Computed values

compound; symmetry; case; theory; remark; ω_max(Γ) [cm-1]
ordered ZrSi0.5Ge0.5O4; I-4m2, #119; (110)-plane biaxial strain: +2%, cell clamped out of plane; r²SCAN; without LO-TO splitting; 920
clinocervantite (SbO2); -; -; r²SCAN; without LO-TO splitting; 801